First-principles data

| crystal | symmetry | case | method | remark | result |
|---|---|---|---|---|---|
| TaVRu2 | P4/mmm | - | r2SCAN | - | average Ta Bader charge 1.04 e; average V Bader charge 1.16 e; average Ru Bader charge -1.10 e |
| Ti₄ZrSe₁₀ | P-3m1, #164 | [1-100], [11-20] shear strain component = +0.75% | LDA | - | density of electronic states g(E) within roughly 0.4 eV on either side of the Fermi level 0.397 states/eV per atom |
| AgIr(SO₄)₂ | C2/m, #12 | Ir antisite on the Ag site (IrAg), at the defect's most favorable μ limit | r2SCAN with HSE06 band edges | further charges may be stable | defect formation energy at mid-gap 4.25 eV |
| HgZnCoF₆ | P-31c, #163 | - | r2SCAN+U | - | electron effective mass in the ab plane 0.48 m₀; electron mass parallel to the c-axis 0.49 m₀ |
| Cs₃Pb₂PaSe₆ | C2/m, #12 | - | r2SCAN+rVV10 | - | E_above_hull 0.0 meV atom⁻¹; cohesive energy of the solid 3.97 eV/atom; mass density 6.13 g/cm3; formation energy per atom including spin-orbit coupling -1.302 eV/atom |
| SrCdOSe | P6₃mc, #186 | - | HSE06 | - | computed band gap E_g 2.5 eV |
| Sr2LaRh9 | R-3m | - | r2SCAN | - | unscreened Drude plasma frequency ħω_p 3.40 eV; smallest eigenvalue of the unscreened plasma frequency tensor 2.48 eV; lowest plasmon energy 9.98 eV; Q_LSP (−ε′/ε″) at 633 nm 0.40; solar energy absorption of an opaque layer 32 %; daylight transmission at 10 nm thickness 19 % |
| Zr₃Ta₂C₅ | R-3m, #166 | - | r2SCAN | - | DOS(E_F) 0.24 per eV per atom |
| P63/mcm Mn5Ge3(0001) on P42/nmc HfO2(101) | - | - | r2SCAN+rVV10 | - | shortest nearest-neighbour distance across the interface 1.94 Å; interface dipole potential step ΔV -0.0689 eV |
| BaCu₆As₂ (101) surface | P4/mmm, #123 | top layer Cu, then Cu and Cu | r2SCAN | - | work function φ 4.3 eV |
| In₀.₃₁₂₅Al₀.₆₂₅Ga₀.₀₆₂₅As₀.₀₆₂₅P₀.₉₃₇₅/gallium arsenide, (001) orientation, at the in-plane lattice constant of GaAs | - | - | HSE06 + spin-orbit coupling | - | CBO (GaAs − In₀.₃₁₂₅Al₀.₆₂₅Ga₀.₀₆₂₅As₀.₀₆₂₅P₀.₉₃₇₅) -0.050 eV; VBO (In₀.₃₁₂₅Al₀.₆₂₅Ga₀.₀₆₂₅As₀.₀₆₂₅P₀.₉₃₇₅ − GaAs) -0.737 eV; computed band gap E_g of In₀.₃₁₂₅Al₀.₆₂₅Ga₀.₀₆₂₅As₀.₀₆₂₅P₀.₉₃₇₅ 2.091 eV; computed band gap E_g of GaAs 1.304 eV |
| platinum(111) [Fm-3m] on top of yttrium dodecaboride (111) [Fm-3m] | - | - | r2SCAN+rVV10 | - | work of separation per unit area 5.01 J/m^2; shortest nearest-neighbour distance across the interface 2.20 Å; contact potential difference Φ(Pt) − Φ(YB₁₂) -0.349 eV |
| Y₄ZnPSe₂ | P2/m, #10 | - | r2SCAN | - | shear modulus of elasticity 37.3 GPa; modulus of elasticity 96.0 GPa; Poisson ratio (ν) 0.29; mass density 5.28 g/cm3; bulk modulus of elasticity 74.4 GPa; universal anisotropy 1.8 |
| RbTiF₄ | P4/mbm, #127 | - | r2SCAN+U | - | formation enthalpy -3.5 eV/atom |
| K₇Mg₃Os₂Nb₂O₁₂F₉ | P4/nmm, #129 | - | r2SCAN+rVV10 | - | formation enthalpy -2.8 eV/atom |
| Mg₂Cd₂Te₃Se | C2, #5 | F-for-Se substitution (FSe) | HSE06 | - | (+/-) level relative to the valence band maximum 1.76 eV; (+/-) level's depth below the conduction band minimum 0.56 eV |
| Ba2PtF6 | Cmce | - | r2SCAN | - | electron Fröhlich parameter α_e 20.7; average ħω_LO 33 meV |
| Mg₂ZnAs₂ | P3m1, #156 | - | r2SCAN | doubtful: two programs disagree under PBEsol | lattice thermal conductivity κ_L along c at 300 K 1.246 W/mK |
| BaPb₂(CO₃)₂F₂ (10-11) surface | R-3m, #166 | top layer Pb, then O (out of 3 O), F, C, 2 O (out of 3 O) and Ba, from the bulk band edges | r2SCAN+rVV10 | - | surface EA 1.0 eV |
| Zr2Ta3Ge4 | P21/c | - | r2SCAN | - | Ge 4p PDOS per atom integrated over occupied states 2.9; occupied Ge 4p band center relative to the Fermi level -4.13 eV |
| amorphous hafnium oxide/crystalline titanium carbide interface, interfacial oxygen 4.5 nm⁻² | - | - | r2SCAN | a learned potential made the glass | metal work function after separation from the dielectric 4.971 eV |
| Na3TeCl7 | Cm | - | r2SCAN shifted to the HSE06 gap + spin-orbit coupling | - | direct optical absorption onset E_onset at 1 μm⁻¹ 3.57 eV; computed optical absorption onset relative to E_g 0.17 eV; direct optical absorption onset E_onset at 10 μm⁻¹ 3.64 eV; direct optical absorption coefficient α at λ = 589 nm 0.00 per μm; ideal PCE at 0.5 μm absorber thickness (direct transitions only) 1.0 % |
| PbGe(PO₄)₂ | C2/c, #15 | negative charge carriers (e⁻) | r2SCAN + spin-orbit coupling | - | thermoelectric power at 600 K and a carrier density of 1e+18 cm⁻³ -583 μV K⁻¹; thermoelectric power at 600 K and a carrier density of 1e+19 cm⁻³ -386 μV K⁻¹; thermoelectric power at 600 K and a carrier density of 1e+20 cm⁻³ -200 μV K⁻¹; thermoelectric power at 600 K and a carrier density of 1e+21 cm⁻³ -65 μV K⁻¹ |
| RbSrRuO3 | C2/m | - | HSE06 | - | computed band gap E_g 2.2 eV |
| MgCdS₂ | Cm, #8 | - | r2SCAN | - | powder SHG coefficient 5.61 pm/V; maximum SHG coefficient d for parallel pump and harmonic polarizations 8.01 pm/V; Miller δ 0.129 pm/V |
| CaCoNpO6 | P-31c | - | r2SCAN+U | - | O 2p PDOS per atom integrated over occupied states 4.7; centroid of the occupied O 2p PDOS (E_VBM = 0) -2.82 eV |
| ceria (CeO₂) | - | H at an interstitial site (Hᵢ) | HSE06 | - | zero-phonon transition energy for hole capture by the q = 0 defect 2.89 eV; relaxation energy for hole capture in charge state 0 0.68 eV; mean phonon energy of the q → q + 1 hole-capture transition with q = 0 64 meV; lower limit of the Huang-Rhys parameter for hole capture at q = 0 10.6; classical barrier for nonradiative hole capture in charge state 0 1.80 eV; vertical emission energy for radiative hole capture by the 0 state 2.21 eV |
| 2H-CuGaO2 | P63/mmc | electrons | r2SCAN + spin-orbit coupling | - | max. power factor/τ (T = 300 K) 2.9 ×10¹⁰ W/(m K² s); max. power factor/τ (T = 600 K) 8.7 ×10¹⁰ W/(m K² s) |
| Nb₂Ru₃In₂ | R-3m, #166 | - | r2SCAN | - | spectral reflectance R(λ) at 450 nm 53 %; spectral reflectance R(λ) at 550 nm 50 %; spectral reflectance R(λ) at 633 nm 51 %; spectral reflectance R(λ) at 650 nm 51 % |
| V₂AlC MAX phase | P6₃/mmc, #194 | under uniaxial strain of -3% in the [11-20] direction | r2SCAN | - | lowest ω_opt(Γ) (< 0 if imaginary) 111.8 cm-1 |
| Ag₆CdGe | P4/mmm, #123 | - | LDA | - | formation enthalpy 0.0 eV/atom |
| PbMgSnS₃ | Imm2, #44 | - | r2SCAN | - | conduction-band effective mass 0.27 m₀ |